With LDA, we obtain for B1 lead sulphide a unit cell volume (Z = 4) of 198.9 Å³.

Calculations on V2WO8 (P1) with PET-OMat-S (machine-learned potential) yield a conventional cell volume of 147.0 Å³ and a number of formula units Z of 1.

Calculations on Al1 Ga3 N4 (Cm) with GFN1-xTB (tight binding) yield a unit cell volume of 204.8 Å³ and a number of formula units Z of 2.

With r2SCAN, we obtain for C2 Cu1 K1 (C2/m) a cell volume of 178.1 Å³, a number of atoms in the cell of 8 and a volume per atom of 22.26 Å³.

With r2SCAN, we obtain for Zr6AlC4 (Cmcm) a conventional cell volume (44 atoms) of 677.2 Å³.

Calculations on Br2 Cl1 Cs2 I1 Pb1 (I4mm) with r2SCAN yield a cell volume V of 646.2 Å³ and a number of formula units Z of 2.

Calculations on N2 O1 Zr2 (I4/mmm) with r2SCAN yield a unit cell volume (10 atoms) of 178.2 Å³.

With LDA, we obtain for C1 N3 Zr4 (Amm2) a unit-cell volume of 194.3 Å³ and a number of atoms in the cell of 16.